First-principles data

skutterudite iridium triarsenide, T = 300 K / DFT (r2SCAN) / monoisotopic lattice thermal conductivity 25 W/mK / volumetric heat capacity at constant volume 1.98 MJ/(m³ K) / heat-capacity-weighted phonon–phonon linewidth in per cent of frequency 0.21 / 3rd-order/2nd-order force ratio in percent for thermal displacements with classical statistics 11